DFT results

Crystal  Space group  Case  Method  Remark  Result
La6FeCu2  P21/c  -  r2SCAN  -  principal component of the electric field gradient at the iron site -4.46 ×10²¹ V/m²; EFG asymmetry parameter η at the Fe site 0.24; principal component of the electric field gradient at the copper site -2.42 ×10²¹ V/m²; EFG asymmetry parameter η at the Cu site 0.89; magnitude of C_Q(Cu) 12.9 MHz; highest zero-field quadrupole resonance frequency of the Cu nuclei 7.23 MHz
BaMgTiF7  P21/c  -  r²SCAN+U  -  C11 86.8 GPa; C12 48.5 GPa; C13 40.2 GPa; C22 98.7 GPa; C23 37.5 GPa; C33 115 GPa
Sc2GeTe4  C2/m  -  r²SCAN with spin–orbit coupling  -  spin splitting ΔE_VB 0.00 meV; α (VB spin splitting) 0.00 eV Å; magnitude of the conduction-band spin splitting 0.00 meV; conduction band spin splitting parameter α_c 0.00 eV Å
BaSn2Te3  C2/c  -  r²SCAN+rVV10  -  E above hull 62 meV atom⁻¹; atomisation energy per atom 3.61 eV/atom; mass density 5.75 g cm⁻³; ΔE_f with SOC -0.820 eV/atom
double perovskite Mn2FeReO6  -  -  r²SCAN+U  -  magnitude of the spin contribution to the manganese magnetic moment in the presence of SOC 4.14 Bohr magnetons; magnitude of the spin contribution to the iron magnetic moment in the presence of SOC 3.43 Bohr magnetons; magnitude of the spin contribution to the rhenium magnetic moment in the presence of SOC 0.43 Bohr magnetons
SrIn2As2  P63/mmc  -  PBE0  -  isotropic shear modulus 33.6 GPa; orientation-averaged Young's modulus 82.6 GPa; polycrystalline Poisson's ratio ν 0.228; elastic stiffness c11 98.0 GPa; elastic stiffness c12 27.3 GPa; elastic stiffness c13 27.2 GPa
MgHg2Cd2Se5  I-4m2  -  r²SCAN with spin–orbit coupling  The undoped crystal's own electrons and holes change the coefficient by 10 μV/K or more up to 10¹⁸ per cm³ at 600 K and up to 10¹⁹ at 900 K, and the second set's often at heavier doping and lower temperature too. Those values, of which some even have their sign reversed, hang on the gap, and on giving electrons and holes the same relaxation time. r2SCAN usually makes a gap too narrow. HSE06 gives these bands a gap of 0.87 eV  intrinsic carrier density at 300 K 5.2e+14 cm^-3; intrinsic carrier density at 600 K 1.5e+17 cm^-3; intrinsic carrier density at 900 K 1.4e+18 cm^-3
HfCoP  P-62m  -  PBEsol  -  elastic stiffness c33 360.9 GPa; elastic stiffness c44 125.4 GPa; ν_VRH 0.293; longitudinal wave speed c_L in a polycrystal 5.661 km s⁻¹; speed of sound (shear waves, polycrystal) 3.065 km s⁻¹; elastic Debye temperature θ_D 429.9 K
C19H14Cl2O2  P-1  -  r²SCAN+rVV10  -  E(VB) − E(VB−1) 0.01 eV
UTiI6  C2/m  -  r²SCAN+U+rVV10  -  VB effective density of states at 300 K 1.2e+20 cm^-3; separation of the two highest valence bands in the VBM spin channel 0.11 eV; energy distance to the opposite-spin VBM 0.83 eV
CaCrO4(101)/GaSb(110)  -  -  r²SCAN+rVV10  -  ideal work of separation 0.369 J/m2; shortest interatomic distance across the interface 1.92 angstrom; interface dipole potential 2.09 eV
Ag3SbO4  P-43n  +2% uniaxial strain along [110], other dimensions held  PBEsol  -  softest optical mode frequency at q = 0 (negative if unstable) 25.34 1/cm
CsNiHfS3  Cmcm  -  HSE06  -  computed E_g 1.14 eV
Ir4AlB3  Pmmm  -  r2SCAN  -  CIE L* 71; a* value 0.00; CIELAB yellow-blue coordinate b* -2; chroma (C*_ab) 2
Ti3Rh4Zn  R-3m  -  r2SCAN  -  E_f -0.81 eV/atom
TiVSbO6  Pca21  -  r²SCAN+U  -  mass density 5.45 g cm⁻³; energy above the convex hull of competing phases 30 meV atom⁻¹